DFT results

When Mg3PdPt [Cmcm, No. 63] is calculated with r2SCAN, the ΔE_hull is 42 meV atom⁻¹, the E_coh is 3.67 eV atom⁻¹, the N(EF) is 0.31 per eV per atom, the γ_bare is 3.60 mJ/(mol K²), the mass density is 7.45 g/cm3 and the ΔHf (incl. SOC) is -0.669 eV atom⁻¹.

We ran r2SCAN on BaNi3 [P63/mmc, No. 194] and found that its ΔE_hull is 32 meV atom⁻¹, its E_coh is 3.98 eV atom⁻¹, its N(EF) is 0.87 per eV per atom, its γ_bare is 8.20 mJ/(mol K²) and its mass density is 6.78 g/cm3.

We ran r2SCAN on SrZnGa2 [Pnma] and found that its ΔE_hull is 45 meV atom⁻¹, its E_coh is 2.68 eV atom⁻¹, its N(EF) is 0.37 per eV per atom, its γ_bare is 3.52 mJ/(mol K²) and its mass density is 5.44 g/cm3.

We ran r2SCAN on ScMgZnSn [Pmmm, No. 47] and found that its ΔE_hull is 29 meV atom⁻¹, its E_coh is 3.03 eV atom⁻¹, its N(EF) is 0.31 per eV per atom, its γ_bare is 2.92 mJ/(mol K²), its mass density is 5.30 g/cm3 and its ΔHf (incl. SOC) is -0.408 eV atom⁻¹.

We ran r2SCAN on YCuAl2 [Cmcm, No. 63] and found that its ΔE_hull is 27 meV atom⁻¹, its E_coh is 4.29 eV atom⁻¹, its N(EF) is 0.49 per eV per atom, its γ_bare is 4.60 mJ/(mol K²) and its mass density is 4.53 g/cm3.

When L21 Co2VAl is calculated with r2SCAN, the ΔE_hull is 0.0 meV atom⁻¹, the E_coh is 4.87 eV atom⁻¹, the N(EF) is 0.28 per eV per atom, the γ_bare is 2.64 mJ/(mol K²) and the mass density is 6.95 g/cm3.

We ran r2SCAN+rVV10 on La4Zn3Sb8 [I-42m] and found that its ΔE_hull is 0.0 meV atom⁻¹, its E_coh is 3.84 eV atom⁻¹, its N(EF) is 0.21 per eV per atom, its γ_bare is 7.3 mJ/(mol K²), its mass density is 7.00 g/cm3 and its ΔHf (incl. SOC) is -0.890 eV atom⁻¹.

When NiCu8 [I4/mmm, No. 139] is calculated with r2SCAN, the ΔE_hull is 7 meV atom⁻¹, the E_coh is 3.97 eV atom⁻¹, the N(EF) is 0.31 per eV per atom, the γ_bare is 6.66 mJ/(mol K²) and the mass density is 9.26 g/cm3.

When Pb2InGeS5 [Cmc21] is calculated with r2SCAN, the ΔE_hull is 60 meV atom⁻¹, the E_coh is 3.54 eV atom⁻¹, the N(EF) is 0.12 per eV per atom, the γ_bare is 2.61 mJ/(mol K²), the mass density is 5.91 g/cm3 and the ΔHf (incl. SOC) is -0.519 eV atom⁻¹.

When CaCu2Zn10 [Fmmm, No. 69] is calculated with r2SCAN, the ΔE_hull is 44 meV atom⁻¹, the E_coh is 2.06 eV atom⁻¹, the N(EF) is 0.36 per eV per atom, the γ_bare is 11.0 mJ/(mol K²) and the mass density is 7.06 g/cm3.

When HfNb2Ga4 [I4/mmm, No. 139] is calculated with r2SCAN, the ΔE_hull is 21 meV atom⁻¹, the E_coh is 4.81 eV atom⁻¹, the N(EF) is 0.23 per eV per atom, the γ_bare is 3.78 mJ/(mol K²), the mass density is 9.02 g/cm3 and the ΔHf (incl. SOC) is -0.442 eV atom⁻¹.

We ran r2SCAN on LuZrSb [I4/mmm, No. 139] and found that its ΔE_hull is 12 meV atom⁻¹, its E_coh is 5.03 eV atom⁻¹, its N(EF) is 0.89 per eV per atom, its γ_bare is 6.30 mJ/(mol K²), its mass density is 8.81 g/cm3 and its ΔHf (incl. SOC) is -0.838 eV atom⁻¹.